First-principles data

crystal  symmetry  functional  result
Dy-Ni-Ga compound DyNiGa  #62  r²SCAN  unit cell volume (Z = 4) 211.0 Å³
C$_{9}$H$_{12}$N$_{2}$O$_{4}$  #9  r²SCAN+rVV10  unit cell volume (Z = 4) 987.1 Å³
hcp Pb  P63/mmc  r²SCAN  unit cell volume (2 atoms) 61.88 Å³
MgSbTe  #6  r²SCAN+rVV10  unit cell volume (72 atoms) 2345 Å³